DFT results

At the HSEsol level, Cs2MgAs2 (Cmcm, no. 63) shows a cell volume of 713.8 Å³ and a number of atoms in the cell of 20.
According to PBEsol, Zr2WTi2C5 (R3m) has a cell volume (hexagonal axes, Z = 3) of 331.8 Å³.
At the PET-MAD-S 1.6 (machine-learned potential) level, Na2SnF6 (P-31m, no. 162) shows a cell volume (9 atoms) of 120.4 Å³.
At the LDA level, WSSe (P-3m1, no. 164) shows a cell volume of 109.1 Å³ and a number of formula units Z of 2.
At the vdW-DF3-opt2 level, CaZnOS (P63mc) shows a cell volume (8 atoms) of 137.3 Å³.
At the SevenNet-l3i5 (machine-learned potential) level, Cd4SSe2Te (R3m, no. 160) shows a cell volume (hexagonal axes) of 579.2 Å³, a number of formula units Z of 3 and a volume per atom of 24.13 Å³.
At the r2SCAN level, RbBS2 (R-3c, no. 167) shows a cell volume (hexagonal axes, Z = 18) of 1984 Å³.
At the AM05 level, Li7TaO6 (R3, no. 146) shows a cell volume (hexagonal axes) of 390.6 Å³ and a number of atoms in the cell of 42.
According to r2SCAN, BaCaSi4 (I-4m2) has a cell volume of 277.2 Å³ and a number of formula units Z of 2.
At the r2SCAN level, In3Ga4Sn2 (P-1, no. 2) shows a cell volume (9 atoms) of 215.9 Å³.
At the HSE06 level, Tl2WO6 (P-1) shows a cell volume of 241.2 Å³ and a number of atoms in the cell of 18.
At the PBEsol level, Sc2InAlN4 (Cm, no. 8) shows a cell volume of 173.7 Å³, a number of atoms in the cell of 16 and a volume per atom of 10.86 Å³.
At the r2SCAN level, AgCu5F12 (P-1, no. 2) shows a cell volume (Z = 1) of 216.7 Å³.
According to PET-OMat-S+D3(BJ) (machine-learned potential), Sr4TeS3 (Pm-3m, no. 221) has a cell volume of 236.0 Å³ and a number of formula units Z of 1.
At the r2SCAN level, Mg2CdZn2Se5 (Imm2, no. 44) shows a cell volume of 505.6 Å³, a number of atoms in the cell of 20 and a volume per atom of 25.28 Å³.
At the EAM (force field) level, MoFePt2 (Pmmm, no. 47) shows a cell volume of 57.08 Å³ and a number of atoms in the cell of 4.